[r2SCAN] Zn2AsPO7 (Cm): electron mass (at 11° from [101]) = 0.38 m_e, electron mass (along b) = 0.41 m_e, electron mass (at 9° from [10−1]) = 0.43 m_e
[HSE06] monoclinic InGaZnO4 (P2/m), nitrogen-for-oxygen substitution, chemically ordered alloy (remark: N_O(+4) may not be converged): metastable transition level above valence band (+4/+3) = 1.47 eV, metastable transition level below conduction band (+4/+3) = 1.51 eV